Simulation summary

Task: estimate the r²SCAN with HSE06 band edges result for a zirconium dopant on a lanthanum site in LaYZn2As2O2 (P4mm, tetragonal) (in the growth environment that most promotes this defect).
Answer: formation energy at the VBM for charge state +1 -0.11 eV

Task: estimate the OFR2 result for MgZrF6 (P4/mmm) (+1.6% biaxial strain in the (001) plane).
Answer: volume 17.0 Å³/atom